DFT results

[PBEsol] Nb3Ru6In2Ga (space group Immm): unit cell volume = 365.8 Å³, number of atoms in the cell = 24
[LDA] 6H-zinc sulfide: unit cell volume (12 atoms) = 223.0 Å³
[r2SCAN+D3(BJ)-ATM] InGa4As5 (space group #44): unit cell volume = 470.9 Å³, number of formula units Z = 2, volume per atom = 23.54 Å³
[HSE06] Ca3MgC4N8 (space group #166): unit cell volume (hexagonal axes) = 652.9 Å³, number of atoms in the cell = 48
[r²SCAN] Cu2ZnIn (space group P4/mmm): unit cell volume = 57.92 Å³, number of atoms in the cell = 4
[LAK] Zr3CN (space group #161): unit cell volume (hexagonal axes, 30 atoms) = 461.8 Å³
[PBEsol] IrIn4 (space group Im-3m): unit cell volume = 239.3 Å³, number of atoms in the cell = 10
[PET-OMat-S (machine-learned potential)] Fe7Ni (space group #12): unit cell volume = 183.8 Å³, number of atoms in the cell = 16
[r2SCAN+rVV10] Sr2MgGe2O7 (space group P-421m): unit cell volume = 351.8 Å³, number of atoms in the cell = 24
[rev-vdW-DF2] YbGePBr (space group R3m): unit cell volume (hexagonal axes) = 299.1 Å³, number of formula units Z = 3
[r²SCAN] SrInAlO4 (space group #33): unit cell volume (Z = 4) = 416.6 Å³
[r²SCAN] Ti3Pd4In2 (space group #164): unit cell volume = 148.7 Å³, number of formula units Z = 1
[Stillinger-Weber (force field)] Hg3SSe2 (space group #44): unit cell volume = 325.1 Å³, number of atoms in the cell = 12, volume per atom = 27.09 Å³
[PBE] In5As2Sb3 (space group #119): unit cell volume = 673.7 Å³, number of formula units Z = 2, volume per atom = 33.69 Å³
[r²SCAN] HfTa2SiGe (space group #26): unit cell volume (10 atoms) = 166.4 Å³
[PBEsol] Hf2W2N5 (space group C2/m): unit cell volume (Z = 2) = 201.5 Å³
[PBE+D3(BJ)] ordered In0.5Al0.5As0.25Sb0.75 (space group #38): unit cell volume = 487.0 Å³, number of atoms in the cell = 16
[LDA] Bi2InSbTe6 (space group #8): unit cell volume = 635.1 Å³, number of formula units Z = 2
[r²SCAN] Be10B3C2 (space group I4/mmm): unit cell volume (Z = 2) = 222.9 Å³
[r²SCAN] YTh3As4 (space group #221): unit cell volume (8 atoms) = 213.4 Å³
[r²SCAN] Al2SiS (space group #122): unit cell volume = 345.2 Å³, number of atoms in the cell = 16
[optB88-vdW] CsCl-type LaIn (space group #221): unit cell volume (Z = 1) = 61.48 Å³
[r²SCAN] PtIr2O6 (space group R-3m): unit cell volume (hexagonal axes) = 328.6 Å³, number of formula units Z = 3
[HSE06] TiNbMoSi5 (space group P4/mmm): unit cell volume (Z = 1) = 114.9 Å³, volume per atom = 14.37 Å³
[r²SCAN] rocksalt barium oxide: unit cell volume = 172.9 Å³, number of atoms in the cell = 8
[r²SCAN] AlF3 (space group Cmmm): unit cell volume (16 atoms) = 199.5 Å³
[OFR2] YZrB4 (space group #191): unit cell volume (6 atoms) = 66.41 Å³
[rVV10] Ba5(BO3)3F (space group #62): unit cell volume (Z = 4) = 1180 Å³
[r²SCAN] calcium selenide (space group #166): unit cell volume (hexagonal axes, Z = 15) = 792.3 Å³, volume per atom = 26.41 Å³
[GFN1-xTB (tight binding)] Ga3P2As (space group #156): unit cell volume (Z = 1) = 137.8 Å³, volume per atom = 22.96 Å³
[PBEsol] ZrSi2-type hafnium disilicide: unit cell volume (Z = 4) = 190.7 Å³, volume per atom = 15.89 Å³
[r²SCAN] Sr3WN4 (space group #31): unit cell volume = 310.4 Å³, number of atoms in the cell = 16